Computed values

GeSeF (C2/m) / r²SCAN+rVV10 / number of electrons in occupied 2p states per F atom 5.5 / normalized first moment of the occupied F 2p projected density of states about the VBM -4.87 eV
intermetallic ZrPt₁₂In₃ (No. 123) / DFT-r2SCAN / number of electrons in occupied 4d states per Zr atom 2.9 / occupied Zr 4d band centre relative to E_F -3.64 eV / number of electrons in occupied 5d states per Pt atom 9.0 / occupied Pt 5d band centre relative to E_F -3.23 eV / number of electrons in occupied 5s states per In atom 1.2 / occupied In 5s band centre relative to E_F -6.29 eV
Y3Ni2IrIn3 (P-62m) / DFT-r2SCAN / number of electrons in occupied 4d states per Y atom 2.1 / occupied Y 4d band centre relative to E_F -2.14 eV / number of electrons in occupied 3d states per Ni atom 8.9 / occupied Ni 3d band centre relative to E_F -1.61 eV / number of electrons in occupied 5d states per Ir atom 8.1 / occupied Ir 5d band centre relative to E_F -2.35 eV
intermetallic BaCaPd (No. 11) / DFT-r2SCAN / number of electrons in occupied 5p states per Ba atom 6.0 / occupied Ba 5p band centre relative to E_F -14.31 eV / number of electrons in occupied 4d states per Pd atom 9.7 / occupied Pd 4d band centre relative to E_F -2.79 eV
L12 NiPd₃ / DFT-r2SCAN / number of electrons in occupied 3d states per Ni atom 8.7 / occupied Ni 3d band centre relative to E_F -2.00 eV / number of electrons in occupied 4d states per Pd atom 9.3 / occupied Pd 4d band centre relative to E_F -2.92 eV
intermetallic TiV₃ (No. 225) / DFT-r2SCAN / number of electrons in occupied 3d states per Ti atom 3.0 / occupied Ti 3d band centre relative to E_F -1.56 eV / number of electrons in occupied 3d states per V atom 3.9 / occupied V 3d band centre relative to E_F -1.62 eV
Ti₃Co₂Si₄ (titanium cobalt silicide) (No. 12) / DFT-r2SCAN / number of electrons in occupied 3d states per Ti atom 3.0 / occupied Ti 3d band centre relative to E_F -2.23 eV / number of electrons in occupied 3d states per Co atom 8.0 / occupied Co 3d band centre relative to E_F -2.44 eV / number of electrons in occupied 3p states per Si atom 3.1 / occupied Si 3p band centre relative to E_F -4.17 eV
FeO₇P₂Zn (No. 2) / r²SCAN+U / number of electrons in occupied 3d states per Zn atom 10 / normalized first moment of the occupied Zn 3d projected density of states about the VBM -5.48 eV / number of electrons in occupied 3d states per Fe atom 6.2 / normalized first moment of the occupied Fe 3d projected density of states about the VBM -3.15 eV / number of electrons in occupied 3p states per P atom 1.1 / normalized first moment of the occupied P 3p projected density of states about the VBM -6.97 eV
Na₃Cd₂FeO₆ (sodium cadmium iron oxide) (No. 12) / r²SCAN+U / number of electrons in occupied 4d states per Cd atom 9.9 / normalized first moment of the occupied Cd 4d projected density of states about the VBM -6.57 eV / number of electrons in occupied 3d states per Fe atom 5.6 / normalized first moment of the occupied Fe 3d projected density of states about the VBM -5.65 eV / number of electrons in occupied 2p states per O atom 5.1 / normalized first moment of the occupied O 2p projected density of states about the VBM -2.11 eV
MnGaF₅ (manganese gallium fluoride) (No. 71) / r²SCAN+U / number of electrons in occupied 2p states per F atom 5.6 / normalized first moment of the occupied F 2p projected density of states about the VBM -4.10 eV
Eu₂HoTaO₆ (europium holmium tantalum oxide) (No. 14) / DFT-r2SCAN / number of electrons in occupied 5d states per Ta atom 2.4 / normalized first moment of the occupied Ta 5d projected density of states about the VBM -7.04 eV / number of electrons in occupied 2p states per O atom 4.9 / normalized first moment of the occupied O 2p projected density of states about the VBM -5.60 eV
RbBi2Br7 (P-1) / r²SCAN+rVV10 / number of electrons in occupied 4p states per Rb atom 6.0 / normalized first moment of the occupied Rb 4p projected density of states about the VBM -9.49 eV / number of electrons in occupied 6s states per Bi atom 2.0 / normalized first moment of the occupied Bi 6s projected density of states about the VBM -9.39 eV / number of electrons in occupied 6p states per Bi atom 2.0 / number of electrons in occupied 4p states per Br atom 5.4